| Crystal | Space group | Case | Theory | Remark | Result |
|---|---|---|---|---|---|
| Im-3m V(110) on P63mc GaN(11-20), fit 2 | - | - | r2SCAN+rVV10 | this method failed a lab check: work of separation | work of separation 3.84 J/m² |
| Cu2Ag2O3 | I4_1/amd | - | r2SCAN | - | field gradient Vzz (Ag) -19.2 ×10²¹ V/m²; field gradient's asymmetry (Ag) 0.08; field gradient Vzz (Cu) 2.73 ×10²¹ V/m²; field gradient's asymmetry (Cu) 0.99; quadrupole coupling size (Cu) 14.5 MHz; highest NQR line (Cu) 8.36 MHz |
| vanadyl arsenate | Cc | - | r2SCAN shifted to the HSE06 gap | - | refractive index at long wavelengths 2.06; electronic permittivity 4.25; refractive index at 589 nm 2.14; birefringence at long wavelengths 0.071; birefringence at 589 nm 0.072; Abbe number 18 |
| (101)-oriented CdCuAgSiTe4 surface | I-4 | a half-occupied layer of Cd termination above Te, from the bulk band edges | HSE06 | - | surface ionization energy 5.36 eV |
| film of Hf5Te4 (110) [I4/m] on Bi2Ti4O11 (100) [C2/c] | - | - | r2SCAN+rVV10 | - | shortest distance across 1.93 Å; interface dipole -0.356 eV |
| a-Ta0.8Ti0.2O2.4/4H-SiC heterojunction | - | - | r2SCAN with hybrid band edges | a learned potential made the glass; this method failed a lab check: barrier for electrons | electron barrier 0.196 eV |
| AgCu | Pmma | - | r2SCAN | - | volume 14.5 Å³/atom |
| Ga2Y5Te | I4/mcm | - | r2SCAN | - | Curie temperature 329 K; mean field temperature 435 K; Curie Weiss temperature 430 K; magnon bandwidth 578 meV |